r2SCAN+rVV10 run on BaLaNiTe₃ (space group Cmcm) finished: largest spin moment within a sphere = 0.85 μB
r²SCAN run on CaMnN3 (space group Cmcm) finished: largest spin moment within a sphere = 1.54 μB
r²SCAN run on Sc3CoSn (space group P63/mmc) finished: largest spin moment within a sphere = 0.25 μB, mean spin splitting in the top 1 eV of filled states = 0.030 eV, mean spin splitting in the bottom 1 eV of empty states = 0.019 eV, largest spin polarisation of a current = 0.0 %, best other order less best altermagnet = 3.7 meV per magnetic atom
r2SCAN+rVV10 run on C₂₄H₃₀Fe₄O₁₄ (space group P1̄) finished: largest spin moment within a sphere = 3.63 μB
r²SCAN run on GdCrOSe₂ (space group C2/m) finished: largest spin moment within a sphere = 6.87 μB
r2SCAN+U run on MnCr₂TeO₈ (space group Cmmm) finished: largest spin moment within a sphere = 2.55 μB
r²SCAN run on CoPt₅P (space group P4/mmm) finished: largest spin moment within a sphere = 2.43 μB
r²SCAN run on CrGaAl (space group P42/mmc) finished: largest spin moment within a sphere = 2.59 μB
r²SCAN run on double perovskite Sr₂GdRuO₆ finished: largest spin moment within a sphere = 6.82 μB, best other order less best altermagnet = -0.4 meV per magnetic atom
r²SCAN run on Gd₃Co₂Ge₄ (space group C2/m) finished: largest spin moment within a sphere = 7.15 μB
r2SCAN+rVV10 run on Rb₂MnGeS₄ (space group Fddd) finished: largest spin moment within a sphere = 4.10 μB
r2SCAN+rVV10 run on 2H-NbS₂ finished: largest spin moment within a sphere = 0.42 μB
r2SCAN+U run on Yb-211 (BaYb₂CuO₅) finished: largest spin moment within a sphere = 0.92 μB
r²SCAN run on ScMnPd₆ (space group P4/mmm) finished: largest spin moment within a sphere = 4.20 μB
r²SCAN run on GdPd2O4 (space group I41/a) finished: largest spin moment within a sphere = 6.88 μB
r²SCAN run on CuCrSnS₄ (space group Imma) finished: largest spin moment within a sphere = 2.76 μB, best other order less best altermagnet = -25 meV per magnetic atom
r²SCAN run on Fe₂Rh₄Ir₃ (space group C2/m) finished: largest spin moment within a sphere = 3.26 μB
r²SCAN run on Ti₂FeB₂ (space group P4/mbm) finished: largest spin moment within a sphere = 0.85 μB, best other order less best altermagnet = -0.7 meV per magnetic atom
r²SCAN run on Sr2BiAmO6 (space group P21/c) finished: largest spin moment within a sphere = 4.15 μB, best other order less best altermagnet = -19 meV per magnetic atom
r²SCAN run on VPt₆In (space group P4/mmm) finished: largest spin moment within a sphere = 1.37 μB
r2SCAN+rVV10 run on Cs3Ce2ThTe6 (space group C2/m) finished: largest spin moment within a sphere = 1.19 μB
r²SCAN run on NbMn₆Ge₆ (space group P6/mmm) finished: largest spin moment within a sphere = 2.42 μB, best other order less best altermagnet = -219 meV per magnetic atom
r2SCAN+U run on BaTi₃(BO₃)₄ (space group C2) finished: largest spin moment within a sphere = 0.67 μB
r²SCAN run on LiAmSiO₄ (space group P2₁/c) finished: largest spin moment within a sphere = 5.45 μB, mean spin splitting in the top 1 eV of filled states = 0.003 eV, mean spin splitting in the bottom 1 eV of empty states = 0.004 eV, best other order less best altermagnet = 0.1 meV per magnetic atom